Computed values

formula & space group & theory & result \\
\hline
IrV₆As & Pm3̄ & r2SCAN & electrons per atom (filled shells, V 3d) 4.0; band centre from the Fermi level (filled shells, V 3d) -1.86 eV; electrons per atom (filled shells, Ir 5d) 7.8; band centre from the Fermi level (filled shells, Ir 5d) -3.99 eV; electrons per atom (filled shells, As 4s) 1.5; band centre from the Fermi level (filled shells, As 4s) -12.74 eV \\
FeNiAs4 & P2/m & r2SCAN & electrons per atom (filled shells, Fe 3d) 7.0; band centre from the Fermi level (filled shells, Fe 3d) -2.03 eV; electrons per atom (filled shells, Ni 3d) 8.7; band centre from the Fermi level (filled shells, Ni 3d) -2.88 eV; electrons per atom (filled shells, As 4s) 1.7; band centre from the Fermi level (filled shells, As 4s) -11.31 eV \\
starovaite (V₃Cu₅KO₁₃) & - & r2SCAN+U & electrons per atom (filled shells, K 3p) 6.0; band centre from the valence band top (filled shells, K 3p) -11.36 eV; electrons per atom (filled shells, Cu 3d) 9.2; band centre from the valence band top (filled shells, Cu 3d) -3.31 eV; electrons per atom (filled shells, V 3d) 2.9; band centre from the valence band top (filled shells, V 3d) -3.42 eV \\
IrRuScSi & F4̄3m & r2SCAN & electrons per atom (filled shells, Sc 3d) 2.0; band centre from the Fermi level (filled shells, Sc 3d) -3.67 eV; electrons per atom (filled shells, Ru 4d) 7.5; band centre from the Fermi level (filled shells, Ru 4d) -3.16 eV; electrons per atom (filled shells, Ir 5d) 8.0; band centre from the Fermi level (filled shells, Ir 5d) -4.09 eV \\
Al₂Au₅Ca & Immm & r2SCAN & electrons per atom (filled shells, Au 5d) 9.7; band centre from the Fermi level (filled shells, Au 5d) -4.95 eV; electrons per atom (filled shells, Al 3p) 2.5; band centre from the Fermi level (filled shells, Al 3p) -3.77 eV \\
Co₈MnTi₂Hf & R3m & r2SCAN & electrons per atom (filled shells, Co 3d) 7.8; band centre from the Fermi level (filled shells, Co 3d) -2.73 eV \\
C₅H₃CoN₈NaO₂ & C2/c & r2SCAN+rVV10 & electrons per atom (filled shells, Co 3d) 7.3; band centre from the valence band top (filled shells, Co 3d) -2.05 eV; electrons per atom (filled shells, C 2p) 2.2; band centre from the valence band top (filled shells, C 2p) -6.20 eV; electrons per atom (filled shells, O 2p) 4.8; band centre from the valence band top (filled shells, O 2p) -4.48 eV \\
Zr₃Lu₄O₁₂ & P1̄ & r2SCAN & electrons per atom (filled shells, Lu 5d) 1.2; band centre from the valence band top (filled shells, Lu 5d) -2.74 eV; electrons per atom (filled shells, Lu 4f) 14; band centre from the valence band top (filled shells, Lu 4f) -1.52 eV; electrons per atom (filled shells, Zr 4d) 1.7; band centre from the valence band top (filled shells, Zr 4d) -3.16 eV \\
Sn₃In₁₃ & Amm2 & r2SCAN & electrons per atom (filled shells, In 5s) 1.3; band centre from the Fermi level (filled shells, In 5s) -4.59 eV; electrons per atom (filled shells, In 5p) 1.7; band centre from the Fermi level (filled shells, In 5p) -3.54 eV; electrons per atom (filled shells, Sn 5s) 1.5; band centre from the Fermi level (filled shells, Sn 5s) -6.56 eV \\
Cs₃GdP₂O₈ & P2₁ & r2SCAN & electrons per atom (filled shells, Cs 5p) 5.9; band centre from the valence band top (filled shells, Cs 5p) -6.58 eV; electrons per atom (filled shells, Gd 5d) 1.2; band centre from the valence band top (filled shells, Gd 5d) -3.30 eV; electrons per atom (filled shells, Gd 4f) 7.1; band centre from the valence band top (filled shells, Gd 4f) -2.24 eV \\